Computed values

## TiNbSn in Cmcm
DFT-r2SCAN results
remark: metallic, and in good metals electrons carry most of the heat
K/μ: 2.16
longitudinal sound velocity: 5.31 km/s
transverse sound velocity: 2.84 km/s
average sound speed v$_{avg}$: 3.17 km/s
T$_{Debye}$: 356 K
minimum lattice thermal conductivity κ$_{min}$: 0.87 W/(m·K)

## BiSbSe$_{3}$ in Pnma
DFT-r2SCAN results
r2SCAN band gap before spin-orbit correction: 1.15 eV

## TiSi$_{2}$O$_{5}$ in P1
r2SCAN+U results
remark: the magnetic order is undecided
maximum on-site magnetic moment: 0.77 μB
net magnetization: 0.09 T
FM stabilisation energy against the most favourable competing order: 0.0 meV per magnetic atom

## YRh$_{2}$GaSi in P4/nmm
MACE-MPA-0 (machine-learned potential) results
VRH shear modulus G: 36.60 GPa
VRH Young's modulus: 100.3 GPa
elastic stiffness c11: 176.9 GPa
elastic stiffness c12: 89.16 GPa
elastic stiffness c13: 113.6 GPa
elastic stiffness c33: 173.5 GPa

## Pb$_{2}$VO$_{4}$ in I4/mmm
MACE-MPA-0 (machine-learned potential) results
lowest zone-center optical phonon frequency (negative if imaginary): -82.91 cm-1

## Co3Ni2 in R-3m
r2SCAN + spin-orbit coupling results
spin magnetisation: 1.52 T
lab value: Ni0.4Co0.6 (alloy, fcc, Fm-3m): saturation magnetisation 1.4 T

## Cu(BF$_{4}$)F in Pnma
HSE06, on the structure from r2SCAN+U+rVV10 results
ε$_{∞}$: 2.04

## NbW$_{3}$Be$_{8}$ in P3m1
DFT-r2SCAN results
Im ε$_{inter}$ at ħω = 0.5 eV: 35
Im ε$_{inter}$ at ħω = 0.75 eV: 36
Im ε$_{inter}$ at ħω = 1 eV: 36
Im ε$_{inter}$ at ħω = 1.25 eV: 40
Im ε$_{inter}$ at ħω = 1.5 eV: 32
Im ε$_{inter}$ at ħω = 2 eV: 27

## BiFeGe$_{2}$O$_{7}$ in P2$_{1}$/c, temperature: 300
Boltzmann equation in PET-OMat, on a structure that the potential relaxed and DFT didn't results
relative coherence contribution to the lattice thermal conductivity at room temperature (BTE, machine-learned potential): 20.43 %
proportion of heat-carrying phonon scattering due to 4-phonon interactions at room temperature (Peierls-Boltzmann equation, machine-learning force field): 8.6 %
cutoff MFP giving half of the total lattice thermal conductivity at room temperature by the BTE with a machine-learned force field: 22.1 nm
a-axis lattice thermal conductivity at room temperature (BTE, machine-learned potential): 1.29 W/(m·K)
lattice contribution to the thermal conductivity along b at room temperature (Boltzmann transport, ML interatomic potential): 2.69 W/(m·K)
c-axis lattice thermal conductivity at room temperature from the Boltzmann transport equation with a machine-learned potential: 1.98 W/(m·K)

## Ca$_{2}$PtAu in Fm-3m
DFT-r2SCAN results
optical dielectric constant (real part, 633 nm): -11
imaginary part of the relative permittivity at 633 nm: 20

## LaIn$_{2}$Al in P4/mmm
DFT-r2SCAN results
volume-specific absorption cross-section σ$_{abs}$/V of a small sphere in H₂O (400–700 nm): 14 μm²/μm³
volume-specific absorption cross-section σ$_{abs}$/V of a small sphere in H₂O (700–1350 nm): 3.3 μm²/μm³

## Sc$_{3}$CuGa$_{3}$ in C2/m
DFT-r2SCAN results
Ga 4p orbital occupancy per atom: 2.7
centroid of the occupied Ga 4p PDOS (E$_{F}$ = 0): -2.32 eV

## Ca$_{4}$CuAgN$_{2}$ in Amm2
DFT-r2SCAN results
product of resistivity and electron mean free path along the least favourable axis: 827 ×10⁻¹⁶ Ω m²

## TiNbSe$_{4}$ in P2/m
r2SCAN+rVV10 results
calculated bandgap: 0.0 eV

## GeSe2 in Fdd2, Br on Se's site, site 16b at 0.09 0.23 0.09
DFT-HSE06 results
(0/+) defect level above the top of the valence band: 1.45 eV
(0/+) defect level below the bottom of the conduction band: 1.04 eV
(-/0) defect level above the top of the valence band: 1.55 eV
(-/0) defect level below the bottom of the conduction band: 0.93 eV

## ordered RuGe$_{0.5}$Si$_{0.5}$ in P4/mmm
DFT-r2SCAN results
volume-specific absorption cross-section σ$_{abs}$/V of a small sphere in H₂O (400–700 nm): 11 μm²/μm³
volume-specific absorption cross-section σ$_{abs}$/V of a small sphere in H₂O (700–1350 nm): 8.2 μm²/μm³